| Formula | Space group | Case | Functional | Remark | Harmonic average of the effective mass of holes over crystal directions [m0] |
|---|---|---|---|---|---|
| RhAlCl6 | C2 | - | mBEEF | doubtful | 2.991 |
| Li₂ThSnSe₄ | No. 10 | - | SCAN | doubtful | 0.570 |
| Rb₂GeAs₂ | No. 72 | - | SCAN+rVV10 | - | 0.962 |
| Cs₃KAg₂P₂ | No. 6 | - | LDA | - | 1.638 |
| AsF₄ | No. 1 | - | r2SCAN+D3(BJ) | - | 4.098 |
| TiSn₂SSe₅ | No. 156 | - | mBEEF | - | 0.212 |
| KBiSSe | No. 160 | - | r2SCAN | doubtful | 1.673 |
| ScCr₂AlO₆ | No. 146 | - | r2SCAN | doubtful | 3.796 |
| CO₂ | No. 136 | P = 2 GPa | LAK | doubtful | 2.519 |
| Hg₃SSe₂ | No. 15 | - | BEEF-vdW | - | 0.917 |
| TlK2InCl4 | P2/m | - | PBEsol | doubtful | 2.654 |
| NaLiZnTe₂ | No. 156 | -1.5% isotropic strain within the (0001) plane | GLLB-SC | - | 0.454 |
| In₂Si₂O₇ | No. 11 | +1.5% [100] uniaxial strain, lateral dimensions fixed | r2SCAN | doubtful | 3.612 |
| Mg₂HgI₆ | No. 12 | - | r2SCAN+rVV10 | doubtful | 1.728 |
| Hf₂ZrSnO₈ | No. 121 | - | PBEsol | - | 1.456 |
| Na₂Pb₂S₃ | No. 12 | - | r2SCAN | doubtful | 0.467 |